Computed values

CrPt2Cd in P4/mmm by HISS => cell volume 63.17 Å³, number of atoms in the cell 4
monoclinic Ga2S5 in C2/m by r2SCAN+rVV10 => unit cell volume 297.8 Å³, number of formula units Z 2, volume per atom 21.27 Å³
monoclinic Ba2P7I in P21/m by r²SCAN => conventional cell volume (Z = 2) 545.4 Å³
monoclinic NaAg3Se2 in C2/m by r²SCAN => cell volume V (Z = 4) 542.4 Å³
monoclinic Ru2Ga in P21/m by GGA-PBEsol (remark: doubtful: it relaxed to a cell whose proportions differ from the given one's by over 8%) => volume of the conventional unit cell 80.43 Å³, number of atoms in the cell 6
hexagonal TaMo2Te6 in P-6m2 by rev-vdW-DF2 => unit cell volume (9 atoms) 241.0 Å³
hexagonal InIO3 in P63 by GGA-PBE (remark: doubtful) => unit-cell volume 163.6 Å³, number of formula units Z 2
rhombohedral CsCP in R3m by HSE => unit-cell volume (hexagonal axes) 381.9 Å³, number of formula units Z 3
GaAl2As3 in Cmcm by GGA-PBE => unit cell volume 550.3 Å³, number of atoms in the cell 24
monoclinic Th2ReTcAl2 in Cm by r2SCAN+rVV10 => volume of the unit cell 237.6 Å³, number of atoms in the cell 12
Hg3Sb in Pmmm by GGA-PBEsol => cell volume (Z = 1) 97.72 Å³
rhombohedral BiSb in R3m by GGA-PBE => volume of the conventional unit cell (hexagonal axes, Z = 3) 206.5 Å³
K2YScO4 in P2/m by r²SCAN => unit cell volume 118.7 Å³, number of atoms in the cell 8
monoclinic Sc8MgIr2 in C2/m by r²SCAN => volume of the conventional unit cell (22 atoms) 486.9 Å³
tetragonal LaCo2Zn2 in I4/mmm by GGA-PBE => conventional cell volume 172.9 Å³, number of atoms in the cell 10
monoclinic Sn8Ge3C5 in Pm by r²SCAN => unit-cell volume (Z = 1) 307.0 Å³